Calculated properties

Task: estimate the r2SCAN, quasi-harmonic to first order, at constant pressure, with the electrons' part, if any result for La6UO12 in R-3.
Answer: heat capacity at constant pressure at 300 K by r2SCAN 408 J/(mol K)

Q: What does r2SCAN+rVV10 give for CrTe2 (chromium ditelluride) in P63/mmc?
A: The energy above hull is 170 meV/atom, the cohesive energy is 3.13 eV/atom, the states at Fermi level is 0.42 per eV per atom, the unenhanced Sommerfeld coefficient is 2.97 mJ/(mol K²), the density is 6.60 g/cm³ and the formation energy with spin-orbit coupling is -0.211 eV/atom.

Q: What does DFT (r2SCAN) give for NdMnGeH in P4/nmm?
A: The energy above hull is 0.0 meV/atom, the states at Fermi level is 0.03 per eV per atom, the unenhanced Sommerfeld coefficient is 0.28 mJ/(mol K²), the density is 6.78 g/cm³ and the net moment without 4f moments is 0.00 μB per formula unit.

Task: estimate the DFT (r2SCAN) result for ordered Ba0.25Sr0.25Ca0.5In in R-3m.
Answer: energy above hull 52 meV/atom, cohesive energy 2.73 eV/atom, states at Fermi level 0.47 per eV per atom, unenhanced Sommerfeld coefficient 2.22 mJ/(mol K²) and density 4.93 g/cm³

Task: estimate the PBEsol+DMFT result for LaCoGeN in P4/nmm.
Answer: electronic heat capacity coefficient γ 4.932 mJ/(mol K²)

Task: estimate the r2SCAN+U result for Sr2FeZrO6 in P4/mmm.
Answer: energy above hull 52 meV/atom, states at Fermi level 0.06 per eV per atom, unenhanced Sommerfeld coefficient 1.5 mJ/(mol K²) and density 5.37 g/cm³

Task: estimate the DFT (r2SCAN) result for Cu2HfSi in Cmcm.
Answer: energy above hull 76 meV/atom, cohesive energy 5.11 eV/atom, states at Fermi level 0.30 per eV per atom, unenhanced Sommerfeld coefficient 2.84 mJ/(mol K²), density 9.75 g/cm³ and formation energy with spin-orbit coupling -0.402 eV/atom

Q: What does r2SCAN+rVV10 give for Ba6ZrS8 in Fm-3m?
A: The isochoric heat capacity (50 K) is 129 J/(mol K), the isochoric heat capacity (100 K) is 252 J/(mol K), the isochoric heat capacity (200 K) is 334 J/(mol K), the isochoric heat capacity (298 K) is 356 J/(mol K), the isochoric heat capacity (600 K) is 369 J/(mol K) and the isochoric heat capacity (1000 K) is 372 J/(mol K).

Task: estimate the DFT (r2SCAN) result for BaMg2ZnIn in I4mm.
Answer: energy above hull 40 meV/atom, cohesive energy 2.14 eV/atom, states at Fermi level 0.61 per eV per atom, unenhanced Sommerfeld coefficient 7.20 mJ/(mol K²) and density 4.34 g/cm³

Q: What does DFT (r2SCAN) give for BaPd4B in P6/mmm?
A: The energy above hull is 12 meV/atom, the cohesive energy is 4.62 eV/atom, the states at Fermi level is 0.26 per eV per atom, the unenhanced Sommerfeld coefficient is 3.60 mJ/(mol K²) and the density is 9.17 g/cm³.

Q: What does DFT (r2SCAN) give for CoRu3 in P-6m2?
A: The isochoric heat capacity (50 K) is 16.0 J/(mol K), the isochoric heat capacity (100 K) is 54.8 J/(mol K), the isochoric heat capacity (200 K) is 84.4 J/(mol K), the isochoric heat capacity (298 K) is 92.4 J/(mol K), the isochoric heat capacity (600 K) is 98.0 J/(mol K) and the isochoric heat capacity (1000 K) is 99.2 J/(mol K).

Q: What does PBEsol+DMFT give for a (11-20)-oriented RuCo2Ni2Al5 surface in Cm (4.1 Å film)?
A: The electronic heat capacity coefficient γ is 31.08 mJ/(mol K²).

As measured, CrN (fcc, Fm-3m) has a density of 6.12 g/cm³. As measured, CrN (rock-salt, Fm-3m) has a cohesive energy of 5.15 eV per atom.
Q: What does DFT (r2SCAN) give for CrN (chromium(III) nitride) in Pmmn?
A: The energy above hull is 284 meV/atom, the cohesive energy is 4.72 eV/atom, the states at Fermi level is 0.39 per eV per atom, the unenhanced Sommerfeld coefficient is 1.82 mJ/(mol K²) and the density is 4.88 g/cm³.

In experiments on Cu2SnS3 (phase not stated), the heat capacity is 151 J/(mol K) (300 K).
Q: What does DFT (r2SCAN) give for mohite (dicopper tin trisulfide) (Cu2SnS3)?
A: The isochoric heat capacity (50 K) is 45.6 J/(mol K), the isochoric heat capacity (100 K) is 86.4 J/(mol K), the isochoric heat capacity (200 K) is 125.4 J/(mol K), the isochoric heat capacity (298 K) is 137.4 J/(mol K), the isochoric heat capacity (600 K) is 146.4 J/(mol K) and the isochoric heat capacity (1000 K) is 148.2 J/(mol K).

Q: What does DFT (r2SCAN) give for NaLiBeF4 in Pnma?
A: The vibrational entropy (50 K) is 7.7 J/(mol K), the vibrational entropy (100 K) is 33.6 J/(mol K), the vibrational entropy (200 K) is 92.4 J/(mol K), the vibrational entropy (298 K) is 141.4 J/(mol K), the vibrational entropy (600 K) is 246.4 J/(mol K) and the vibrational entropy (1000 K) is 331.1 J/(mol K).

Q: What does r2SCAN+U give for A-site-ordered perovskite LaCu3Mn4O12?
A: The energy above hull is 0.0 meV/atom, the states at Fermi level is 0.15 per eV per atom, the unenhanced Sommerfeld coefficient is 7.0 mJ/(mol K²) and the density is 6.27 g/cm³.

Q: What does DFT (r2SCAN) give for Mn2FeNiN in P4/mmm?
A: The energy above hull is 113 meV/atom, the cohesive energy is 4.37 eV/atom, the states at Fermi level is 0.34 per eV per atom, the unenhanced Sommerfeld coefficient is 4.00 mJ/(mol K²) and the density is 6.84 g/cm³.

Q: What does r2SCAN+rVV10 give for YSb3 in Pmm2?
A: The energy above hull is 99 meV/atom, the cohesive energy is 3.79 eV/atom, the states at Fermi level is 0.05 per eV per atom, the unenhanced Sommerfeld coefficient is 0.48 mJ/(mol K²), the density is 6.26 g/cm³ and the formation energy with spin-orbit coupling is -0.603 eV/atom.

Task: estimate the PBEsol+DMFT result for VO2 (vanadium(IV) oxide) in Pbca.
Answer: electronic heat capacity coefficient γ 36.09 mJ/(mol K²)

Q: What does r2SCAN+U give for Ni6(P3O10)(P2O7)2 in P21/m?
A: The energy above hull is 29 meV/atom, the states at Fermi level is 0.27 per eV per atom, the unenhanced Sommerfeld coefficient is 23.7 mJ/(mol K²) and the density is 3.82 g/cm³.

Q: What does DFT (r2SCAN) give for LaV2Ge2 in I4/mmm?
A: The energy above hull is 51 meV/atom, the cohesive energy is 4.78 eV/atom, the states at Fermi level is 0.60 per eV per atom, the unenhanced Sommerfeld coefficient is 7.10 mJ/(mol K²) and the density is 6.61 g/cm³.

Q: What does r2SCAN+U give for V4O7F5 in C2?
A: The energy above hull is 23 meV/atom, the states at Fermi level is 0.21 per eV per atom, the unenhanced Sommerfeld coefficient is 8.0 mJ/(mol K²) and the density is 3.55 g/cm³.

Task: estimate the PBEsol+DMFT result for TiPtTe4 in P-3m1.
Answer: electronic heat capacity coefficient γ 7.530 mJ/(mol K²)

Q: What does DFT (r2SCAN) give for Heusler ScAu2Al?
A: The vibrational entropy (50 K) is 42.4 J/(mol K), the vibrational entropy (100 K) is 83.2 J/(mol K), the vibrational entropy (200 K) is 140.0 J/(mol K), the vibrational entropy (298 K) is 177.2 J/(mol K), the vibrational entropy (600 K) is 245.6 J/(mol K) and the vibrational entropy (1000 K) is 296.0 J/(mol K).

Task: estimate the DFT (r2SCAN) result for ZrPdAl in P-62c.
Answer: energy above hull 0.0 meV/atom, cohesive energy 5.26 eV/atom, states at Fermi level 0.49 per eV per atom, unenhanced Sommerfeld coefficient 3.45 mJ/(mol K²) and density 7.03 g/cm³

Task: estimate the DFT (r2SCAN) result for ordered Mg0.75Zn0.25O in P4/mmm.
Answer: isochoric heat capacity (50 K) 2.0 J/(mol K), isochoric heat capacity (100 K) 10.8 J/(mol K), isochoric heat capacity (200 K) 29.0 J/(mol K), isochoric heat capacity (298 K) 38.2 J/(mol K), isochoric heat capacity (600 K) 46.4 J/(mol K) and isochoric heat capacity (1000 K) 48.6 J/(mol K)

Q: What does DFT (r2SCAN) give for Zr3Ni3Ga8 in C2/m?
A: The energy above hull is 93 meV/atom, the cohesive energy is 4.34 eV/atom, the states at Fermi level is 0.59 per eV per atom, the unenhanced Sommerfeld coefficient is 19.6 mJ/(mol K²) and the density is 7.71 g/cm³.

Q: What does PBEsol+DMFT give for B2 TiAu in Pm-3m?
A: The electronic heat capacity coefficient γ is 14.006 mJ/(mol K²).

Q: What does r2SCAN+rVV10 give for Rb2CoMnS4 in Fddd?
A: The energy above hull is 12 meV/atom, the cohesive energy is 3.82 eV/atom, the states at Fermi level is 0.14 per eV per atom, the unenhanced Sommerfeld coefficient is 2.56 mJ/(mol K²) and the density is 3.35 g/cm³.

Task: estimate the DFT (r2SCAN) result for FeNiPt3 in C2/c.
Answer: energy above hull 52 meV/atom, cohesive energy 5.50 eV/atom, states at Fermi level 0.80 per eV per atom, unenhanced Sommerfeld coefficient 9.45 mJ/(mol K²), density 16.66 g/cm³ and formation energy with spin-orbit coupling -0.215 eV/atom

Q: What does PET-OMAD-S (machine-learned potential) give for GaAl5As6 in C222?
A: The lowest optical phonon at the zone centre (negative if imaginary) is 76.67 cm⁻¹, the mean linear thermal expansion coefficient at 300 K is 4.165 10⁻⁶/K, the mean Grüneisen parameter at 300 K is 0.514, the heat capacity at constant pressure at 300 K is 268.7 J/(mol K) and the entropy at 298.15 K is 348.4 J/(mol K).

Task: estimate the r2SCAN+rVV10 result for a-HfO2–GeO2 (74 mol% HfO2, 26 mol% GeO2) (remark: a learned potential made the glass).
Answer: vibrational entropy at 300 K 2.37 k_B per atom and zero-point energy 70.7 meV/atom